DFT results

monoclinic Os2Ca2SiGeC (Cm, #8) / SCAN+rVV10 / volume of the conventional unit cell: 245.0 Å³ / number of atoms in the cell: 14
orthorhombic ZnNiLa2 (Amm2, #38) / hybrid DFT (HSE06) / volume of the unit cell: 209.5 Å³ / number of atoms in the cell: 8
hexagonal RuWO4 (P-6m2, #187) / r2SCAN+D3(BJ)-ATM (remark: doubtful) / unit cell volume: 69.19 Å³ / number of atoms in the cell: 6 / volume per atom: 11.53 Å³
orthorhombic Ga2Co3B2 (Cmmm, #65) / PET-OMat-S (machine-learned potential) / volume of the unit cell (14 atoms): 140.9 Å³
tetragonal Ni2CaAs2 (I4/mmm, #139) / r2SCAN+rVV10 / unit cell volume: 161.2 Å³ / number of atoms in the cell: 10
LiAlO2 (Pna21) / DFT (PBEsol) / cell volume V (16 atoms): 161.9 Å³
Heusler AlRu2Ti / SevenNet-l3i5 (machine-learned potential) / conventional cell volume (Z = 4): 226.6 Å³
orthorhombic PdPt5Si3 (Amm2, #38) / DFT (r2SCAN) / unit cell volume: 260.4 Å³ / number of formula units Z: 2
rhombohedral Ag6AsPO8 (R3, #146) / DFT (r2SCAN) / unit cell volume (hexagonal axes, 48 atoms): 675.8 Å³
triclinic BiIn15Ba24P32 (P1, #1) / HSEsol / unit cell volume (72 atoms): 2118 Å³ / volume per atom: 29.42 Å³
rhombohedral YAlO3 (yttrium orthoaluminate) (R-3, #148) / RPBE / volume of the conventional unit cell (hexagonal axes): 353.7 Å³ / number of formula units Z: 6
monoclinic AlMnSc2C (C2/m, #12) / PET-OMat-S (machine-learned potential) / unit cell volume: 153.8 Å³ / number of formula units Z: 2 / volume per atom: 15.38 Å³
monoclinic CsSe3Cl (P2, #3) / DFT (r2SCAN) / unit-cell volume (5 atoms): 181.3 Å³
tetragonal CdZnS2 (P-4m2, #115) / mBEEF / unit cell volume: 89.97 Å³ / number of formula units Z: 1 / volume per atom: 22.49 Å³
MoWCl6Br2 (Imm2) / rVV10 / cell volume V: 489.5 Å³ / number of formula units Z: 2 / volume per atom: 24.48 Å³
Pb2SnGeTe4 (Pm) / r2SCAN+rVV10 / unit cell volume: 255.6 Å³ / number of formula units Z: 1
monoclinic Sn2Ge2SeTe3 (Cm, #8) / PET-OMat-S (machine-learned potential) / cell volume V (16 atoms): 476.1 Å³
orthorhombic TiO2 (titanium dioxide) (Pnma, #62) / DFT (PBEsol) / volume of the unit cell (12 atoms): 198.4 Å³
rhombohedral ordered Cs0.8K0.2H (R-3m, #166) / hybrid DFT (HSE06) / cell volume V (hexagonal axes): 921.0 Å³ / number of atoms in the cell: 30
monoclinic ordered Hf0.5Ti0.5B (P2_1/m, #11) / PET-OMat-S (machine-learned potential) / conventional cell volume: 95.04 Å³ / number of atoms in the cell: 8 / volume per atom: 11.88 Å³
tetragonal Fe4NaN4 (I4/m, #87) / DFT (r2SCAN) / conventional cell volume (18 atoms): 203.9 Å³
Cu3Pt (Pm-3m) / hybrid DFT (HSE06) / unit-cell volume: 51.21 Å³ / number of atoms in the cell: 4
cubic Zr3Y (Pm-3m, #221) / DFT (PBE) / volume of the conventional unit cell: 99.51 Å³ / number of formula units Z: 1 / volume per atom: 24.88 Å³
trigonal Mg3Si2GeN6 (P31m, #157) / MACE-MPA-0 (machine-learned potential) / unit cell volume: 138.3 Å³ / number of atoms in the cell: 12